Computed values

At the an estimate of Ce³⁺'s light (r2SCAN+U ΔSCF and a learned potential's force constants, scaled to measurement) level, LaLuO₃ (lanthanum lutetium oxide) (Pnma, No. 62) shows an est. Ce(III) 5d-to-4f transition energy in emission of 3.54 eV.
At the PET-OMat-S (machine-learned potential) level, Os₅Sn₂Si (osmium tin silicide) (I4/mmm, No. 139) shows a ΔHf of 0.40 eV per atom.
According to PBEsol, Nb2MoO8 (P1) has an electron band mass of 0.91 m₀.
At the r2SCAN+rVV10 level, BaAgScSe₃ (barium silver scandium selenide) (P2₁/m, No. 11) shows an energy above the ground-state hull of 0.0 meV atom⁻¹, a cohesive energy per atom of 4.64 eV per atom and a theoretical density of 5.71 g/cc.
At the r²SCAN level, Sc3RuAl3Sn2 (P-62m) shows an interband ε2 at 3 eV of 20 and an interband ε2 at 5 eV of 9.6.
At the r2SCAN+rVV10 shifted to the HSE06 gap level, Tl₂CuCdBr₆ (thallium copper cadmium bromide) (I4/m, No. 87) shows a refractive index in the long-wavelength limit of 2.29, an electronic dielectric constant of 5.23, a real part of the complex refractive index at 589 nm of 2.28, a long-wavelength Δn of 0.206, a birefringence at 589 nm of 0.395 and a photon energy at which the direct absorption coefficient reaches 1 μm⁻¹ of 1.78 eV.
At the r²SCAN level, L12 CoNi₃ (Pm3̄m, No. 221) shows a volume of 10.6 Å3/atom.
According to PBEsol, a neutral P vacancy (9-fold site) in TiCr6P4 (P-6m2) (33-atom cell) has a DOS within ~0.4 eV of EF of 0.990 states/eV per atom, a spin polarization around the Fermi energy of 0.14 %, a total spin moment per cell of 1.182 Bohr magnetons and a largest on-site spin moment of 0.389 Bohr magnetons.